DFT results

MoZr4 in #12, using the Ta4Mo cell parameters; HSE06; electronic DOS in a window of about ±0.2 eV centered on the Fermi energy: 0.915 states/eV per atom